[DFT-r2SCAN] rock-salt LiCl (No. 225): cell volume V (8 atoms) = 133.6 Å³
[r2SCAN+rVV10] Re2BrCl7 (P2/c): cell volume V = 488.0 Å³, number of atoms in the cell = 20, volume per atom = 24.40 Å³
[AM05] hexagonal antiperovskite BiBa3N: cell volume V = 336.3 Å³, number of atoms in the cell = 10
[PBE+D3(BJ)] SnMgO2 (No. 99): cell volume V = 68.77 Å³, number of formula units Z = 1
[DFT-r2SCAN] cotunnite-type SnCl2 (Pnma): cell volume V (12 atoms) = 334.4 Å³
[r2SCAN+rVV10] KSbP2S6 (No. 4): cell volume V (Z = 2) = 488.2 Å³
[DFT-r2SCAN] Cu2Sn (P63/mmc): cell volume V (Z = 2) = 93.84 Å³, volume per atom = 15.64 Å³
[SevenNet-l3i5 (machine-learned potential)] Pt4Bi7Sb (R3): cell volume V (hexagonal axes) = 941.6 Å³, number of formula units Z = 3, volume per atom = 26.16 Å³
[r2SCAN+U] CoRu2O6 (No. 162): cell volume V = 95.85 Å³, number of atoms in the cell = 9
[PET-OMat-S (machine-learned potential)] Sc4Co3Cu (P4/mmm): cell volume V (8 atoms) = 125.8 Å³, volume per atom = 15.73 Å³
[DFT-HSE06] Li3CaCuN2 (No. 74): cell volume V (28 atoms) = 356.4 Å³
[DFT-PBEsol] In3Ga2AlSb6 (P3m1): cell volume V = 380.6 Å³, number of atoms in the cell = 12